At the optB86b-vdW level, Ag (Im-3m) shows a unit cell volume (2 atoms) of 34.53 Å³. At the DFT (PBE) level, Y6MoO12 (R-3) shows a volume of the unit cell (hexagonal axes) of 779.4 Å³ and a number of formula units Z of 3. At the SevenNet-l3i5 (machine-learned potential) level, zinc-blende AlP (F-43m) shows a unit cell volume (8 atoms) of 166.4 Å³. According to r2SCAN meta-GGA, ZnMg2As2 (P3m1) has a conventional cell volume (5 atoms) of 100.1 Å³. At the DFT (PBEsol) level, HfTiRh2As2 (P-4m2) shows a unit cell volume of 103.8 Å³ and a number of formula units Z of 1. At the r2SCAN+rVV10 level, Li11NaP4 (Pm-3m) shows a cell volume of 215.7 Å³ and a number of formula units Z of 1. According to HISS, CsCl-type AlPd has a unit cell volume of 28.26 Å³, a number of formula units Z of 1 and a volume per atom of 14.13 Å³. At the HSE06 hybrid DFT level, La2Pb2S3OCl2 (Pm) shows a cell volume V of 310.1 Å³ and a number of atoms in the cell of 10. At the DFT (PBEsol) level, V3W6Mo2 (C2/m) shows a volume of the unit cell of 327.4 Å³ and a number of formula units Z of 2. At the PET-OMat-S (machine-learned potential) level, Au2AgCa3PSb2 (Pm) shows a cell volume (Z = 1) of 210.1 Å³. According to EAM (force field), NiPt2Co6Fe5 (P4mm) has a volume of the conventional unit cell of 160.7 Å³, a number of atoms in the cell of 14 and a volume per atom of 11.48 Å³. At the PBE0 level, ordered Hg0.5Cd0.25Zn0.25O (I-42m) shows a unit cell volume of 250.7 Å³ and a number of atoms in the cell of 16.